First-principles data

Task: estimate the r²SCAN+U result for tetragonal FeBa3SbO7 in I4mm, no. 107.
Answer: total spin moment per formula unit 0.00 μB

Task: estimate the r2SCAN result for orthorhombic RhScB in Pmma, no. 51.
Answer: total spin moment per formula unit 0.00 μB